Formula & Symmetry & Case & Method & Remark & Result \\
\hline
ordered Sr$_{0.5}$Ca$_{0.5}$Mg$_2$SiSn & No. 38 & - & PET-MAD-S 1.6 (machine-learned potential) & - & lowest zone-centre optic mode frequency (negative when imaginary) 78.57 cm^-1 \\
Al$_2$Ru & No. 139 & holes & r2SCAN + spin-orbit coupling & The undoped crystal's own electrons and holes change the coefficient by 10 μV/K or more up to 10¹⁹ per cm³ at 300 K, up to 10²⁰ at 600 K and up to 10²⁰ at 900 K, and the second set's often at heavier doping and lower temperature too. Those values hang on the overlap, and on giving electrons and holes the same relaxation time. HSE06 gives these bands a gap of 0.45 eV & maximum S²σ/τ at 600 K for abs(S) ≥ 100 μV/K 37 ×10¹⁰ W/(m K² s) \\
Ga$_4$IrNi$_3$La$_2$ & No. 115 & - & r²SCAN & - & absorptive part of the interband relative permittivity at 3 eV 10; absorptive part of the interband relative permittivity at 5 eV 7.0 \\
C$_{12}$H$_{12}$CdCl$_2$N$_2$O$_2$ & No. 2 & conduction-band electrons & r2SCAN + spin-orbit coupling & - & maximum power factor per unit relaxation time (PF/τ) at 300 K 5.3 ×10¹⁰ W/(m K² s); maximum power factor per unit relaxation time (PF/τ) at 600 K 7.8 ×10¹⁰ W/(m K² s); maximum power factor per unit relaxation time (PF/τ) at 900 K 8.5 ×10¹⁰ W/(m K² s) \\
Ga3BN4 & P-43m & - & PET-OMAD-S (machine-learned potential) & - & highest Γ-point phonon frequency of the simulation cell 725.1 cm^-1; mixing enthalpy with respect to F$\bar{4}$3m GaN and F$\bar{4}$3m BN 192.6 meV/atom \\
IrEuSiN & No. 129 & - & r²SCAN & - & electronic density of states N(E$_F$) with SO coupling 0.86 per eV per atom \\
Ti$_2$HfN$_4$ & No. 63 & - & HSE06 + spin-orbit coupling & - & Seebeck coefficient at zero doping and T = 300 K -10 uV/K; Seebeck coefficient at zero doping and T = 600 K -12 uV/K; Seebeck coefficient at zero doping and T = 900 K -12 uV/K \\
Ho$_4$Ge$_3$Si & Pmm2 & - & r²SCAN & - & mass density 8.58 g cm⁻³; decomposition energy ΔE$_d$ (compound minus competing phases) 5 meV/atom; total density of states (TDOS) at E$_F$ 0.42 per eV per atom \\
NbZr$_2$Ge & No. 123 & - & r²SCAN & metallic, and in good metals electrons carry most of the heat & bulk-to-shear modulus ratio 2.59; longitudinal sound velocity 5.10 km/s; sound velocity v$_T$ (shear mode) 2.57 km/s; average acoustic velocity 2.88 km/s; θ$_{Debye}$ 320 K; minimum lattice contribution to the thermal conductivity 0.79 W m-1 K-1 \\
BiRbSTe & No. 160 & - & r²SCAN & - & low-frequency dielectric constant 42.4 \\
TeS$_2$ & No. 5 & holes & HSE06 + spin-orbit coupling & - & maximum power factor per unit relaxation time (PF/τ) at 300 K 15 ×10¹⁰ W/(m K² s); maximum power factor per unit relaxation time (PF/τ) at 600 K 36 ×10¹⁰ W/(m K² s); maximum power factor per unit relaxation time (PF/τ) at 900 K 59 ×10¹⁰ W/(m K² s) \\
ZnAsS$_3$ & No. 12 & (001) biaxial strain, ε = +1% & HSE06+D3 & - & calculated direct band gap 2.902 eV; energy difference ΔE with respect to the unstrained lattice 1.549 meV/atom; direction-averaged in-plane stress σ$_{ip}$ (positive for tension) 1.380 GPa \\
Co3Pd & P63/mmc & - & r²SCAN & - & orbital-resolved DOS at E$_F$ for Co 3d (eV⁻¹ per Co atom) 0.41; orbital-resolved DOS at E$_F$ for Pd 4d (eV⁻¹ per Pd atom) 0.10 \\
CrBiBr$_6$ & No. 5 & - & r2SCAN+U+rVV10 & - & Cr magnetic moment 2.90 Bohr magnetons \\
LaMgCdGe2 & I-4m2 & - & r²SCAN & - & La 5d PDOS per atom integrated over occupied states 2.3; barycentre of the filled part of the La 5d band referenced to the Fermi energy -2.34 eV; La 4f PDOS per atom integrated over occupied states 0.2; barycentre of the filled part of the La 4f band referenced to the Fermi energy -1.38 eV; Cd 4d PDOS per atom integrated over occupied states 9.9; barycentre of the filled part of the Cd 4d band referenced to the Fermi energy -9.42 eV \\
CuBa$_2$O$_2$F & No. 166 & - & r²SCAN & - & m$_e$* (∥ ab) 1.0 m_e; electron effective mass along c 1.6 m_e \\